Simulation summary

Formula	Space group	Functional	Result
EuRu₄P₁₂	Im3̄	r²SCAN	average Bader volume of Eu 17.2 Å3; average Bader volume of Ru 15.1 Å3; average Bader volume of P 15.4 Å3
La3CuSiSe7	P63	r²SCAN+rVV10	average Bader volume of La 21.6 Å3; average Bader volume of Cu 14.6 Å3; average Bader volume of Si 7.9 Å3; average Bader volume of Se 30.8 Å3
BiCoTeO₆	P3̄1c	r²SCAN+U	average Bader volume of Bi 17.6 Å3; average Bader volume of Co 7.2 Å3; average Bader volume of Te 8.6 Å3; average Bader volume of O 13.0 Å3
Cs2(N3)Br	P4/mbm	r²SCAN+rVV10	average Bader volume of Cs 36.1 Å3; average Bader volume of N 14.9 Å3; average Bader volume of Br 43.0 Å3